r2SCAN+U+rVV10 gives RbMnBr3 (rubidium manganese bromide) (P63cm) (remark: without LO-TO splitting) a top optical phonon of 227 cm-1. DFT (r2SCAN) gives Zr4CoSe8 (C2/m) a density of states within about 0.4 eV of the Fermi level of 0.316 states/eV per atom, a spin polarisation near the Fermi level of -5.67 % and a largest spin moment on one atom of 1.913 μB.